hexagonal Al₃PtSc₃Sn₂ (space group P6̄2m) was studied in DFT (r2SCAN), where its plasma frequency equals 3.22 eV, its root-mean-square Fermi velocity equals 3.75 ×10⁵ m/s, its product of electrical resistivity ρ and carrier mean free path λ equals 20.1 ×10⁻¹⁶ Ω m², its lowest plasma frequency ω_p equals 2.64 eV, its maximum Drude plasma frequency equals 3.47 eV and its resistivity–mean free path product along the best axis equals 17.7 ×10⁻¹⁶ Ω m².
SrNiSe3 (space group P63mc) was studied in hybrid DFT (HSE06), where its calculated bandgap energy equals 0.00 eV.
tetragonal BaCuLaO₄ (space group I4mm) was studied in DFT (r2SCAN), where its atomic volume equals 14.0 Å³ per atom.
orthorhombic CaO₃S (space group Pnma) was studied in DFT (r2SCAN), where its bulk modulus equals 69 GPa.
Within r²SCAN+rVV10, tetragonal S₂Zr (space group I4/m) is found to have a density of states effective mass for electrons of 3.5 m_0, an effective conduction band density of states (300 K) of 1.7e+20 cm^-3, an E_CB2 − E_CB1 of 0.00 eV, a hole effective mass m_p* of 0.78 m_0, a density-of-states mass m_d* for holes of 1.8 m_0 and a hole effective density of states (Nv) at 300 K of 6.2e+19 cm^-3.
A F(Se) center in tetragonal Al₂GeSe (space group I4̄2d) was studied in hybrid DFT (HSE06), where its ε(+1/-1) − E_v equals 1.08 eV and its E_c − ε(+1/-1) equals 0.74 eV.
Within r²SCAN+SOC, a Zr(Mo) center (site 1 of 2) in hexagonal MoN (space group P6₃/mmc) (on 1 of 36 sublattice sites) (remark: doubtful) is found to have a substitution energy of -2.37 eV.
Within DFT (r2SCAN), monoclinic IrLa₂Ni (space group P2₁/m) is found to have a C11 of 84.5 GPa, a C12 of 64.8 GPa, a C13 of 49.6 GPa, a C22 of 105 GPa, a C23 of 67.9 GPa and a C33 of 106 GPa.